Calculated properties

## Hg3PO4Cl (space group P2_13)
GGA-PBEsol results
unit cell volume: 580.2 Å³
number of atoms in the cell: 36
volume per atom: 16.12 Å³